* anorpiment (As2S3) (P-1), Ge on As's site, site 2i at 0.06 0.14 0.33, in the growth that favours it most: r2SCAN+rVV10 with HSE06 band edges E$_{form}$ at the VBM (q = +1) 0.95 eV, E$_{form}$ at the VBM (q = 0) 1.10 eV, E$_{form}$ at the VBM (q = -1) 2.08 eV
* HgNa$_4$P$_2$ (R-3m), missing P atom ($\mathrm{V_{P}}$), in the growth that favours it most: r2SCAN+rVV10 with HSE06 band edges E$_{form}$ at the VBM (q = +1) 0.22 eV, E$_{form}$ at the VBM (q = 0) 1.47 eV, E$_{form}$ at the VBM (q = -1) 3.13 eV
* RuAsTe (P2$_1$/c), missing As atom ($\mathrm{V_{As}}$), in the growth that favours it most: r2SCAN with HSE06 band edges (remark: further charges may be stable) E$_{form}$ at the VBM (q = +2) 2.70 eV, E$_{form}$ at the VBM (q = +1) 2.46 eV, E$_{form}$ at the VBM (q = 0) 2.85 eV, E$_{form}$ at the VBM (q = -1) 3.60 eV
* SrLa2O4 (Fd-3m), interstitial O, in the growth that favours it most: r2SCAN with HSE06 band edges E$_{form}$ at the VBM (q = +1) 0.34 eV, E$_{form}$ at the VBM (q = 0) 1.10 eV, E$_{form}$ at the VBM (q = -1) 3.75 eV, E$_{form}$ at the VBM (q = -2) 6.01 eV
* Cr$_2$BiAgO$_8$ (I-4), Ag antisite on the Bi site ($\mathrm{Ag_{Bi}}$), in equilibrium with the phases into which the crystal would decompose: r2SCAN with HSE06 band edges (remark: further charges may be stable; By its imaginary polar vibration the perfect crystal would distort at 0 K, and these numbers are for the undistorted form) E$_{form}$ at the VBM (q = 0) 2.76 eV, E$_{form}$ at the VBM (q = -2) 3.70 eV
* CaCuAs (P63/mmc), Cu vacancy, in the growth that favours it most: r2SCAN with HSE06 band edges (remark: Its formation energy is below zero at every Fermi level, so either the crystal takes up this defect in bulk, or a competing phase that would limit it isn't listed) E$_{form}$ at the VBM (q = 0) -0.26 eV, E$_{form}$ at the VBM (q = -1) -0.25 eV
* NbLaNaKO$_5$ (P4/nmm), Ba atom occupying a K lattice site ($\mathrm{Ba_{K}}$), in the growth that favours it most: r2SCAN with HSE06 band edges (remark: further charges may be stable) E$_{form}$ at the VBM (q = +1) -3.59 eV
* Ta$_2$Sr$_4$O$_9$ (P6$_3$/m), La atom occupying a Sr lattice site ($\mathrm{La_{Sr}}$), site 2b at 0 0 0, in the growth that favours it most: r2SCAN with HSE06 band edges (remark: further charges may be stable) E$_{form}$ at the VBM (q = +1) -4.14 eV, E$_{form}$ at the VBM (q = 0) 0.64 eV
* MgCa$_5$Te$_6$ (C2/m), Mg antisite on the Ca site ($\mathrm{Mg_{Ca}}$), site 4h at 0 0.17 0.5, in the growth that favours it most: r2SCAN+rVV10 with HSE06 band edges E$_{form}$ at the VBM (q = 0) 0.15 eV
* Ba$_3$P$_2$Se$_8$ (P2$_1$/c), H interstitial defect ($\mathrm{H_{i}}$), in the growth that favours it most: r2SCAN+rVV10 with HSE06 band edges E$_{form}$ at the VBM (q = +1) 0.39 eV, E$_{form}$ at the VBM (q = -1) 3.23 eV
* Ruddlesden–Popper In$_2$La$_2$BaO$_7$, La antisite on the In site ($\mathrm{La_{In}}$), in the growth that favours it most: r2SCAN with HSE06 band edges E$_{form}$ at the VBM (q = 0) 1.14 eV
* LaSrAsSe (R3m), missing Se atom ($\mathrm{V_{Se}}$), in the growth that favours it most: r2SCAN+rVV10 with HSE06 band edges (remark: further charges may be stable) E$_{form}$ at the VBM (q = +2) -1.68 eV, E$_{form}$ at the VBM (q = +1) -0.99 eV